DFT results

VFeF6 (space group R-3, #148), start: r²SCAN
functional: G₀W₀@r2SCAN
CBM spin splitting (G0W0, r²SCAN starting point): 1.63 eV
spin splitting ΔE_VBM (G₀W₀/r²SCAN): 2.74 eV